Calculated properties

SrMg8Rh4 (I4/mmm)
functional: r2SCAN meta-GGA
closest Mg–Rh contact distance: 2.73 Å
closest Sr–Mg contact distance: 3.05 Å

Ti2PdAl8 (P4/mmm)
functional: r2SCAN meta-GGA
closest Pd–Al contact distance: 2.51 Å
d_NN(Al–Al): 2.77 Å
closest Ti–Al contact distance: 2.78 Å